| crystal | symmetry | system | measured | method | ρph(300 K) in the ab plane [μΩ-cm] | ρph(300 K) along c [μΩ-cm] | electron-phonon coupling strength λ | electronic MFP λe (T = 300 K) [nm] |
|---|---|---|---|---|---|---|---|---|
| NbTaMo | I4mm, no. 107 | at the lattice parameters of NbWMo | - | r2SCAN | 8.328 | 12.80 | 0.513 | 7.793 |
| anti-CdI2-type Ag2F | - | - | resistivity 90.9 μΩ cm (in the basal plane, 295 K, conductivity, along metallic layers) | PBEsol | 10.24 | 55.22 | 0.272 | 16.74 |